Calculated properties

PBEsol with the coupling to phonons predicts that PtHoGe (space group Pnma) has a Sommerfeld coefficient of 4.33 mJ/(mol K²).
PBEsol with the coupling to phonons predicts that D019 MgCd3 (space group P63/mmc) has a Sommerfeld coefficient of 4.04 mJ/(mol K²).